compound, symmetry, case, functional, remark, result
tetragonal perovskite strontium zirconate, -, Zr_Sr center, HSE06 hybrid DFT, "further charges may be stable; The perfect crystal gains by a distortion that a defect or a carrier set off in another calculation, so it is probably unstable at 0 K, and these numbers are for the undistorted form", transition level above valence band (+2/+1) 4.68 eV; transition level below conduction band (+2/+1) 0.55 eV; transition level above valence band (+1/0) 4.90 eV; transition level below conduction band (+1/0) 0.32 eV
α-Al2O3, R-3c, C on Al's site next to N on O's site, PBE0, C_Al–N_O(-4) has rearranged away from the named sites; C_Al–N_O(-4) may not be converged; C_Al–N_O(-6) can rearrange into a lower defect; C_Al–N_O(-6) has rearranged away from the named sites; some electrons of C_Al–N_O(-6) may be the host's own; C_Al–N_O(-6) may not be converged; the host may rearrange around C_Al–N_O(-6); the host may rearrange around C_Al–N_O(-4), transition level above valence band (-4/-6) 8.31 eV
CuAl3As2Se2, P-4m2, Se on As's site, HSE06 hybrid DFT, further charges may be stable, transition level above valence band (+1/-1) 1.96 eV; transition level below conduction band (+1/-1) 0.07 eV
ordered MgSe0.2S0.8, I4/mmm, V_Se center, HSE06 hybrid DFT, further charges may be stable, transition level above valence band (+2/+1) 1.88 eV; transition level below conduction band (+2/+1) 1.64 eV; transition level above valence band (+1/0) 2.21 eV; transition level below conduction band (+1/0) 1.30 eV
Zn2YLaAs2O2, P4mm, "V_As center, Wyckoff position 1a (0, 0, 0.46)", DD-RSH-CAM, -, transition level above valence band (-2/-3) 1.61 eV; transition level below conduction band (-2/-3) 0.17 eV
WLi4O5, P-1, "vanadium substitutional on Li, crystallographic site 2i, (x, y, z) = (0.07, 0.19, 0.7)", HSE06 hybrid DFT, further charges may be stable, transition level above valence band (+1/-1) 4.03 eV; transition level below conduction band (+1/-1) 1.03 eV; transition level above valence band (-1/-2) 4.54 eV; transition level below conduction band (-1/-2) 0.52 eV; transition level above valence band (-2/-3) 4.89 eV; transition level below conduction band (-2/-3) 0.17 eV
YF3 (yttrium fluoride), P63/m, Y_i center, r2SCAN with HSE06 band edges, -, transition level above valence band (+3/+2) 7.87 eV; transition level below conduction band (+3/+2) 2.56 eV; transition level above valence band (+2/+1) 8.15 eV; transition level below conduction band (+2/+1) 2.28 eV; transition level above valence band (+1/0) 8.21 eV; transition level below conduction band (+1/0) 2.22 eV
HgZnS2, Pmn21, "S vacancy, site 2a at 0 0.11 0.61", r2SCAN with HSE06 band edges, -, transition level above valence band (+2/0) 0.48 eV; transition level below conduction band (+2/0) 1.02 eV
CuAu-I-type GaSb0.5As0.5, -, V_Ga center, r2SCAN+rVV10 with HSE06 band edges, further charges may be stable, transition level above valence band (+1/-1) 0.04 eV; transition level below conduction band (+1/-1) 0.63 eV; transition level above valence band (-1/-2) 0.47 eV; transition level below conduction band (-1/-2) 0.19 eV
AgCuS (silver copper sulfide), Pnma, Cl_S center, HSE06 hybrid DFT, -, transition level above valence band (+1/-1) 0.84 eV; transition level below conduction band (+1/-1) 0.38 eV
HfScCuS4, Imma, Al_Hf center, HSE06 hybrid DFT, -, transition level above valence band (0/-1) 0.01 eV; transition level below conduction band (0/-1) 0.89 eV
CdMgSi2As4, I-4, C_As center, r2SCAN with HSE06 band edges, -, transition level above valence band (0/-1) 0.03 eV; transition level below conduction band (0/-1) 1.85 eV
3R-copper gallium oxide, -, Si_Ga center, DD-RSH-CAM, further charges may be stable, transition level above valence band (+1/0) 3.10 eV; transition level below conduction band (+1/0) 0.07 eV
Ba3As14, P21/c, "O_As center, crystallographic site 4e, x/a = 0.39, y/b = 0.56, z/c = 0.82", DD-RSH-CAM, further charges may be stable, transition level above valence band (+1/-1) 0.97 eV; transition level below conduction band (+1/-1) 0.85 eV
GaYS3, Ama2, "Ga_S center, crystallographic site 4b, atomic coordinates (0.25, 0.07, 0.71)", HSE06 hybrid DFT, further charges may be stable, transition level above valence band (+3/+1) 1.38 eV; transition level below conduction band (+3/+1) 1.47 eV; transition level above valence band (+1/-1) 2.17 eV; transition level below conduction band (+1/-1) 0.68 eV; transition level above valence band (-1/-2) 2.72 eV; transition level below conduction band (-1/-2) 0.12 eV
orthorhombic Sr2Si, Pnma, interstitial H, HSE06 hybrid DFT, -, transition level above valence band (+1/-1) 0.50 eV; transition level below conduction band (+1/-1) 0.32 eV
Ca3Ge2As4, P21/c, "N_As center, crystallographic site 4e, x/a = 0.03, y/b = 0.69, z/c = 0.22", r2SCAN with HSE06 band edges, -, transition level above valence band (0/-2) 1.20 eV; transition level below conduction band (0/-2) 0.02 eV
fergusonite lutetium niobate, -, Nb_Lu center, r2SCAN with HSE06 band edges, further charges may be stable, transition level above valence band (+2/+1) 3.24 eV; transition level below conduction band (+2/+1) 1.99 eV; transition level above valence band (+1/0) 4.07 eV; transition level below conduction band (+1/0) 1.16 eV
Ti2HfCaO7, P-1, "V_O center, crystallographic site 2i, (x, y, z) = (0.07, 0.22, 0.79)", DD-RSH-CAM, further charges may be stable, transition level above valence band (+2/+1) 4.55 eV; transition level above valence band (+1/0) 5.25 eV; transition level below conduction band (+1/0) 0.60 eV
Cd2HgSe2S, Cmc21, Ni_Cd center, r2SCAN+rVV10 with HSE06 band edges, -, transition level above valence band (+1/0) 0.27 eV; transition level below conduction band (+1/0) 0.93 eV
schafarzikite-type MgSb2O4, -, "N_O center, on the 8g position, fractional coordinates 0.18, 0.68, 0.25", r2SCAN with HSE06 band edges, -, transition level above valence band (0/-1) 1.34 eV; transition level below conduction band (0/-1) 2.08 eV
Mo2InBi3O12, C2/c, H_i center, r2SCAN with HSE06 band edges, -, transition level above valence band (+1/0) 3.00 eV; transition level below conduction band (+1/0) 0.96 eV
BeZn3S4, I-42m, "Ni_Zn center, Wyckoff position 2a (0, 0, 0)", HSE06 hybrid DFT, -, transition level above valence band (0/-1) 2.28 eV; transition level below conduction band (0/-1) 1.72 eV
AlN (aluminum nitride), -, Zr_Al-Ge_Al complex, PBE0, -, transition level above valence band (+2/0) 4.27 eV; transition level above valence band (0/-1) 4.87 eV
Ba3S4I2, C2/c, H_i center, HSE06 hybrid DFT, -, transition level above valence band (+1/-1) 1.23 eV; transition level below conduction band (+1/-1) 2.02 eV
stannite SnCdAg2S4, -, Li_Cd center, r2SCAN+rVV10 with HSE06 band edges, -, transition level above valence band (0/-1) 0.09 eV; transition level below conduction band (0/-1) 1.22 eV
TiSrSiO5, C2/c, Ti_Sr center, r2SCAN with HSE06 band edges, further charges may be stable, transition level above valence band (+2/+1) 2.83 eV; transition level below conduction band (+2/+1) 1.70 eV; transition level above valence band (+1/0) 4.49 eV; transition level below conduction band (+1/0) 0.03 eV
wurtzite BeO, P63mc, B on Be's site, HSE06 hybrid DFT, -, transition level above valence band (+1/-1) 7.41 eV; transition level below conduction band (+1/-1) 2.16 eV; transition level above valence band (-1/-3) 8.40 eV; transition level below conduction band (-1/-3) 1.18 eV
PbNa2I4, Cmmm, Pb_Na center, HSE06 hybrid DFT, -, transition level above valence band (+1/-1) 2.74 eV; transition level below conduction band (+1/-1) 0.82 eV; transition level above valence band (-1/-2) 3.09 eV; transition level below conduction band (-1/-2) 0.47 eV; transition level above valence band (-2/-3) 3.51 eV; transition level below conduction band (-2/-3) 0.06 eV
Sc2ZnO4 spinel, -, Li_Zn center, DD-RSH-CAM, -, transition level above valence band (+1/0) 1.25 eV; transition level below conduction band (+1/0) 5.16 eV; transition level above valence band (0/-1) 1.41 eV; transition level below conduction band (0/-1) 5.00 eV
ZnMg5O6, C2/m, V_Zn center, r2SCAN with HSE06 band edges, further charges may be stable, transition level above valence band (-1/-2) 1.48 eV; transition level below conduction band (-1/-2) 4.02 eV
SrBa2O3, Immm, V_Ba center, r2SCAN with HSE06 band edges, -, transition level above valence band (-1/-2) 0.70 eV; transition level below conduction band (-1/-2) 2.85 eV